First-principles data

Within r2SCAN, WTa2CN2 [Pm] is found to have a cell volume of 68.15 Å³ and a number of atoms in the cell of 6.